When Mg2ZrRh (space group P4mm) is calculated with PET-MAD-S 1.6 (machine-learned potential) (remark: doubtful: it relaxed to a cell whose proportions differ from the given one's by over 8%), the cell volume V (Z = 1) is 77.68 Å³ and the volume per atom is 19.42 Å³.
When C6CaLa3 (space group No. 161) is calculated with r2SCAN, the cell volume V (hexagonal axes) is 1033 Å³ and the number of formula units Z is 6.
When GeSe (space group P3m1) is calculated with r2SCAN+D4, the cell volume V (2 atoms) is 53.34 Å³ and the volume per atom is 26.67 Å³.
When BaSiSr (space group No. 216) is calculated with LDA, the cell volume V (Z = 4) is 442.7 Å³ and the volume per atom is 36.89 Å³.
We ran r2SCAN on Al2HfNd (space group No. 57) and found that its cell volume V (80 atoms) is 1854 Å³ and its volume per atom is 23.17 Å³.
When BaHfO8Sb2 (space group No. 12) is calculated with r2SCAN, the cell volume V (24 atoms) is 410.6 Å³ and the volume per atom is 17.11 Å³.
We ran rigid-ion Morse (force field) on ilmenite-type O3SnZn and found that its cell volume V (hexagonal axes, 30 atoms) is 336.6 Å³.
We ran rev-vdW-DF2 on CGePbSn (space group No. 156) and found that its cell volume V is 184.6 Å³ and its number of atoms in the cell is 8.
When Magnéli phase O29W10 is calculated with r2SCAN+U, the cell volume V is 1080 Å³ and the number of formula units Z is 2.
We ran r2SCAN+rVV10 on KOH·5H2O (space group No. 35) and found that its cell volume V (Z = 4) is 525.6 Å³ and its volume per atom is 7.300 Å³.
When CuO2Zn (space group No. 156) is calculated with SevenNet-l3i5 (machine-learned potential), the cell volume V (4 atoms) is 48.29 Å³.
When BiCl2CuTe (space group No. 63) is calculated with MACE-MPA-0+D3(BJ) (machine-learned potential), the cell volume V (Z = 4) is 497.0 Å³.
When B2 AuMg (space group No. 221) is calculated with PW91, the cell volume V (2 atoms) is 35.66 Å³.
We ran HSEsol on NaSe2Ta (space group No. 194) and found that its cell volume V is 156.5 Å³ and its number of atoms in the cell is 8.
We ran PET-OMat-S (machine-learned potential) on CoNiRh6 (space group No. 139) and found that its cell volume V (16 atoms) is 213.9 Å³.
We ran PET-OMAD-S (machine-learned potential) on Al2Ga3NSb4 (space group No. 44) and found that its cell volume V is 479.4 Å³ and its number of atoms in the cell is 20.